Simulation summary

C$_{10}$H$_{12}$CuN$_{4}$O$_{6}$ in P-1, triclinic by HSE06 => sizes of the largest moments within atomic spheres (Cu) 0.74 μB
Ce$_{2}$MgN$_{2}$Se$_{2}$ in C2/m, monoclinic by r2SCAN => electrons per atom (filled shells, Ce 5d) 1.8, band centre from the valence band top (filled shells, Ce 5d) -2.75 eV, electrons per atom (filled shells, Ce 4f) 1.0, band centre from the valence band top (filled shells, Ce 4f) -1.34 eV, electrons per atom (filled shells, N 2p) 3.9, band centre from the valence band top (filled shells, N 2p) -2.15 eV
ordered MoS$_{1.5}$Te$_{0.5}$, tungsten substitutional on molybdenum (W$_{Mo}$) (next to 4 S and 2 Te) in a sheet, substituted fraction x = 1/12 by r2SCAN+rVV10 (remark: doubtful) => electron affinity 4.75 eV
ZrSiSe contact to single-layer MoTe$_{2}$ by r2SCAN+rVV10 => unrelaxed work of separation 0.301 J/m², spacing 3.58 Å, work function of the contact 4.88 eV, change of vacuum level on adding the sheet -0.0260 eV
BaNiSn in P21/c by r2SCAN => interband ε2 (3 eV) 8.6, interband ε2 (5 eV) 5.9
Cu$_{2}$PbTe$_{3}$ in Imm2, orthorhombic by HSE06 => density of states within about 0.2 eV of the Fermi level 0.107 states/eV per atom
CrMnFe$_{2}$ in P4mm, tetragonal by r2SCAN => interband ε2 (0.5 eV) 59, interband ε2 (0.75 eV) 49, interband ε2 (1 eV) 44, interband ε2 (1.25 eV) 38, interband ε2 (1.5 eV) 35, interband ε2 (2 eV) 25
La$_{6}$Ru$_{3}$Au in P2$_{1}$/m, monoclinic by r2SCAN => nearest neighbours (La–Ru) 2.64 Å, nearest neighbours (La–Au) 3.22 Å
K2RhH2F8 in P21/c by HSE06 => calculated band gap 2.57 eV
Im-3m Ta(110) on top of F-43m GaSb(110) by r2SCAN+rVV10 with HSE06 band edges (remark: this method failed a lab check: a barrier's change between two metals on one substrate) => electron barrier 0.287 eV, hole barrier 0.327 eV
Mn2Fe in I4/mmm by r2SCAN => permittivity at 633 nm (ε1) -7.7, permittivity at 633 nm (ε2) 17
TaSb3O8 in Pc by r2SCAN => electronic permittivity 5.02, ionic permittivity 30.7, refractive index 2.24, birefringence 0.127, reflectance below the gap 0.147, electronic polarisability 21.9 Å³ per formula unit